monoclinic NbSe$_{3}$ (niobium triselenide) (P2$_{1}$/m), at 300 K
functional: r2SCAN+rVV10
median MFP of heat-carrying phonons: 54 nm
median heat-carrier speed: 2.0 km/s
thermal-conductivity-weighted median phonon lifetime: 23 ps

MnP-type PdGe (Pnma), at 300 K
functional: r²SCAN
median MFP of heat-carrying phonons: 21 nm
median heat-carrier speed: 2.2 km/s
thermal-conductivity-weighted median phonon lifetime: 8.3 ps

monoclinic LaScGe$_{2}$O$_{7}$ (C2), at 600 K
functional: r²SCAN
median MFP of heat-carrying phonons: 7.0 nm
median heat-carrier speed: 2.8 km/s
thermal-conductivity-weighted median phonon lifetime: 2.3 ps

orthorhombic ordered Mg$_{0.5}$Hg$_{0.5}$S (Pmc2$_{1}$), at 300 K
functional: r²SCAN
median MFP of heat-carrying phonons: 8.7 nm
median heat-carrier speed: 1.8 km/s
thermal-conductivity-weighted median phonon lifetime: 4.2 ps

cubic LiCa$_{4}$B$_{3}$N$_{6}$ (Im$\bar{3}$m), at 600 K
functional: r²SCAN
median MFP of heat-carrying phonons: 4.3 nm
median heat-carrier speed: 3.8 km/s
thermal-conductivity-weighted median phonon lifetime: 1.1 ps

hexagonal La$_{3}$CuSiSe$_{7}$ (P6$_{3}$), at 600 K
functional: r2SCAN+rVV10
median MFP of heat-carrying phonons: 19 nm
median heat-carrier speed: 2.1 km/s
thermal-conductivity-weighted median phonon lifetime: 9.1 ps

monoclinic KHoP$_{4}$O$_{12}$ (C2/c), at 300 K
functional: r²SCAN
median MFP of heat-carrying phonons: 6.4 nm
median heat-carrier speed: 2.3 km/s
thermal-conductivity-weighted median phonon lifetime: 2.8 ps

Mn3WO6 (R-3), at 300 K
functional: r2SCAN+U
median MFP of heat-carrying phonons: 16 nm
median heat-carrier speed: 2.6 km/s
thermal-conductivity-weighted median phonon lifetime: 4.9 ps

orthorhombic Y$_{3}$NS$_{3}$ (Pnma), at 600 K
functional: r²SCAN
median MFP of heat-carrying phonons: 9.4 nm
median heat-carrier speed: 2.5 km/s
thermal-conductivity-weighted median phonon lifetime: 3.4 ps

AuInTe2 (I-42m), at 300 K
functional: r2SCAN+rVV10
median MFP of heat-carrying phonons: 25 nm
median heat-carrier speed: 1.4 km/s
thermal-conductivity-weighted median phonon lifetime: 18 ps

Mn2VS4 (P-1), at 600 K
functional: r²SCAN
median MFP of heat-carrying phonons: 24 nm
median heat-carrier speed: 3.0 km/s
thermal-conductivity-weighted median phonon lifetime: 7.1 ps

ZrTeS2 (P21/m), at 300 K
functional: r2SCAN+rVV10
median MFP of heat-carrying phonons: 55 nm
median heat-carrier speed: 2.3 km/s
thermal-conductivity-weighted median phonon lifetime: 20 ps

trigonal Sr$_{5}$Ta$_{4}$O$_{15}$ (P$\bar{3}$c1), at 600 K
functional: r²SCAN
median MFP of heat-carrying phonons: 7.0 nm
median heat-carrier speed: 2.4 km/s
thermal-conductivity-weighted median phonon lifetime: 2.4 ps

monoclinic Mn$_{5}$O$_{8}$ (C2/m), at 300 K
functional: r2SCAN+U
median MFP of heat-carrying phonons: 51 nm
median heat-carrier speed: 4.1 km/s
thermal-conductivity-weighted median phonon lifetime: 13 ps

La₃GaOS₅ (Pnma), 600 K
functional: r²SCAN
median MFP of heat-carrying phonons: 12 nm
median heat-carrier speed: 2.4 km/s
thermal-conductivity-weighted median phonon lifetime: 4.5 ps

orthorhombic LaMn$_{2}$SiN (Cmcm), at 600 K
functional: r²SCAN
median MFP of heat-carrying phonons: 32 nm
median heat-carrier speed: 3.0 km/s
thermal-conductivity-weighted median phonon lifetime: 9.7 ps